Q: What does r²SCAN give for cubic Ir7Co [No. 225]?
A: The distance to the convex hull is 1 meV per atom, the cohesion energy is 6.82 eV per atom, the DOS at E_F is 0.76 per eV per atom, the band value of the electronic specific heat coefficient is 14.32 mJ/(mol K²), the ρ is 20.9 g/cm^3 and the E_form (SOC) is -0.007 eV per atom.

Task: estimate the r²SCAN result for hexagonal AuSc4C2Sb [No. 187].
Answer: distance to the convex hull 34 meV per atom, cohesion energy 5.45 eV per atom, DOS at E_F 0.36 per eV per atom, band value of the electronic specific heat coefficient 6.72 mJ/(mol K²), ρ 6.24 g/cm^3 and E_form (SOC) -0.791 eV per atom

Task: estimate the r²SCAN result for orthorhombic AlGa2Mg [No. 62].
Answer: distance to the convex hull 52 meV per atom, cohesion energy 2.80 eV per atom, DOS at E_F 0.30 per eV per atom, band value of the electronic specific heat coefficient 2.84 mJ/(mol K²) and ρ 4.39 g/cm^3

Task: estimate the r²SCAN result for BaMgAu4Zn2 [R-3m].
Answer: distance to the convex hull 110 meV per atom, cohesion energy 3.02 eV per atom, DOS at E_F 0.35 per eV per atom, band value of the electronic specific heat coefficient 6.64 mJ/(mol K²), ρ 10.65 g/cm^3 and E_form (SOC) -0.477 eV per atom

Task: estimate the r²SCAN result for Ba3Au3Sn [C2/m].
Answer: distance to the convex hull 74 meV per atom, cohesion energy 3.55 eV per atom, DOS at E_F 0.52 per eV per atom, band value of the electronic specific heat coefficient 8.54 mJ/(mol K²), ρ 8.18 g/cm^3 and E_form (SOC) -0.741 eV per atom

Q: What does r²SCAN give for cubic GaZnNi2 [No. 225]?
A: The distance to the convex hull is 3 meV per atom, the cohesion energy is 3.74 eV per atom, the DOS at E_F is 0.50 per eV per atom, the band value of the electronic specific heat coefficient is 4.76 mJ/(mol K²) and the ρ is 8.94 g/cm^3.

Q: What does r²SCAN give for orthorhombic FeTaSi [No. 62]?
A: The distance to the convex hull is 0.0 meV per atom, the cohesion energy is 6.29 eV per atom, the DOS at E_F is 0.57 per eV per atom, the band value of the electronic specific heat coefficient is 4.02 mJ/(mol K²), the ρ is 10.75 g/cm^3 and the E_form (SOC) is -0.528 eV per atom.

Q: What does r²SCAN give for tetragonal Ti2Ba3O6 [No. 139]?
A: The distance to the convex hull is 48 meV per atom, the cohesion energy is 6.05 eV per atom, the DOS at E_F is 0.29 per eV per atom, the band value of the electronic specific heat coefficient is 7.5 mJ/(mol K²) and the ρ is 5.80 g/cm^3.